Ag13In3 [Amm2] by MACE-MPA-0 (machine-learned potential) -> formation energy from the elements 0.0 eV atom⁻¹
K3Cu2RhF9 [C2/m] by r2SCAN+U -> closest Cu–F contact distance 1.95 Å, closest Rh–F contact distance 2.00 Å, closest K–F contact distance 2.79 Å
Pt3GaB [R32] by r2SCAN -> maximum ρλ over the transport axes 31.4 ×10⁻¹⁶ Ω m²
AgMnS2 [C2/m] by r2SCAN (remark: elastically unstable) -> theoretical density 4.79 g/cm³
Mn2FeAl [Imm2] by r2SCAN -> mean Bader effective charge QB of Mn -0.14 e, mean Bader effective charge QB of Fe -0.67 e, mean Bader effective charge QB of Al 0.94 e
LaRuC2 [Amm2] by r2SCAN (remark: metallic, and in good metals electrons carry most of the heat) -> electronic thermal conductivity LσT at 300 K (Wiedemann–Franz) 11 W/m·K, ratio of bulk modulus to shear modulus 3.36, compressional wave velocity 5.49 km s⁻¹, transverse wave speed cT 2.54 km s⁻¹, average elastic wave velocity vm 2.86 km s⁻¹, TD 343 K, κ_min 0.96 W/m·K
Y2IrPd3Ge4 [P4mm] by r2SCAN -> wavelength at the reflectance minimum 420 nm, reflectance R(λ_dip) 33 %
RuZn3 [I4/mmm] by r2SCAN (remark: metallic, and in good metals electrons carry most of the heat) -> ratio of bulk modulus to shear modulus 2.11, compressional wave velocity 5.22 km s⁻¹, transverse wave speed cT 2.81 km s⁻¹, average elastic wave velocity vm 3.14 km s⁻¹, TD 392 K, κ_min 1.1 W/m·K